DFT results

trigonal TiTa4VC6 (space group P-3m1)
functional: PET-OMAD-S (machine-learned potential)
unit cell volume (12 atoms): 124.9 Å³

trigonal TmSrRbBr6 (space group P-31c)
functional: r2SCAN+rVV10
cell volume V (Z = 2): 688.5 Å³

triclinic H2InCl5 (space group P1)
functional: MACE-MPA-0+D3(BJ) (machine-learned potential)
volume of the conventional unit cell: 208.6 Å³
number of formula units Z: 1
volume per atom: 26.08 Å³

cubic Al6Hf6N (space group Fd-3m)
functional: DFT-r2SCAN
volume of the unit cell (104 atoms): 1782 Å³

hexagonal PbAgSi (space group P63/mmc)
functional: DFT-r2SCAN
cell volume: 130.6 Å³
number of atoms in the cell: 6

trigonal Al2Au2MgBa (space group P-3m1)
functional: DFT-r2SCAN
conventional cell volume: 139.1 Å³
number of formula units Z: 1

trigonal Au3Ca2 (space group P-3m1)
functional: HISS
unit cell volume (Z = 1): 129.0 Å³
volume per atom: 25.80 Å³

monoclinic AlMnSi2 (space group P21/c)
functional: DFT-r2SCAN
unit cell volume (16 atoms): 217.8 Å³

rhombohedral BiSbSeTe2 (space group R3m)
functional: PBE+D3(BJ)
cell volume (hexagonal axes, 15 atoms): 460.2 Å³
volume per atom: 30.68 Å³

trigonal W3ZrS5Te3 (space group P3m1)
functional: rev-vdW-DF2
unit cell volume (12 atoms): 253.8 Å³

monoclinic SnCd5S5Se (space group Pm)
functional: PET-OMat-S (machine-learned potential)
unit cell volume (12 atoms): 263.6 Å³

orthorhombic AlGaB2As4 (space group Ima2)
functional: DFT-PBEsol
conventional cell volume: 578.3 Å³
number of formula units Z: 4

Bi2RuFeO6 (space group R3)
functional: DFT-PBE
cell volume (hexagonal axes): 384.9 Å³
number of formula units Z: 3

CaCuSb (space group P63/mmc)
functional: HISS
volume of the unit cell (6 atoms): 141.9 Å³

tetragonal Os2NdSi2 (space group I4/mmm)
functional: DFT-PBE
unit cell volume: 175.4 Å³
number of formula units Z: 2

chalcopyrite AlAgTe2
functional: HSE06+D3
unit cell volume (16 atoms): 467.4 Å³

PbSnGe2 (space group R3m)
functional: SevenNet-l3i5 (machine-learned potential)
unit cell volume (hexagonal axes): 374.1 Å³
number of atoms in the cell: 12

tetragonal HfTa3C4 (space group P4/mmm)
functional: PET-OMAD-S (machine-learned potential)
unit cell volume: 89.70 Å³
number of atoms in the cell: 8

trigonal YLa5O9 (space group P3m1)
functional: DFT-PBEsol
unit cell volume (Z = 1): 232.8 Å³
volume per atom: 15.52 Å³

monoclinic MnSiP5 (space group Cm)
functional: DFT-PBEsol
unit cell volume: 206.6 Å³
number of formula units Z: 2

tetragonal Fe2Ba2OSe2F2 (space group I4/mmm)
functional: DFT-r2SCAN
volume of the conventional unit cell: 343.8 Å³
number of atoms in the cell: 18
volume per atom: 19.10 Å³

K4MgZnO4 (space group I222)
functional: DFT-r2SCAN
unit cell volume: 334.2 Å³
number of atoms in the cell: 20
volume per atom: 16.71 Å³

monoclinic Ga2AuAgSe4 (space group P2/m)
functional: DFT-PBEsol
cell volume V: 235.3 Å³
number of formula units Z: 1
volume per atom: 29.41 Å³

cubic ZnRu2Ti (space group Fm-3m)
functional: DFT-r2SCAN
unit-cell volume (16 atoms): 221.6 Å³

tetragonal CuTi5Sb2 (space group I4/mcm)
functional: DFT-r2SCAN
conventional cell volume: 556.2 Å³
number of atoms in the cell: 32
volume per atom: 17.38 Å³

tetragonal ZnP2 (space group I4122)
functional: SOGGA
unit cell volume (12 atoms): 212.2 Å³
volume per atom: 17.69 Å³

Sn3Nb2SSe9 (space group P3m1)
functional: r2SCAN+rVV10
cell volume: 364.4 Å³
number of formula units Z: 1

rhombohedral FeCrO3 (space group R3c)
functional: DFT-PBE
conventional cell volume (hexagonal axes): 296.9 Å³
number of atoms in the cell: 30

tetragonal NbTa5Si4 (space group P4/m)
functional: DFT-r2SCAN
cell volume V: 156.7 Å³
number of formula units Z: 1

Nb5Ga3 (space group I4/mcm)
functional: DFT-PBEsol
unit cell volume: 526.4 Å³
number of formula units Z: 4

tetragonal WMnLaSrO6 (space group I-4)
functional: r2SCAN+U
unit-cell volume (Z = 2): 263.0 Å³

hexagonal BeThB (space group P-6m2)
functional: DFT-PBE
unit-cell volume (Z = 1): 46.02 Å³
volume per atom: 15.34 Å³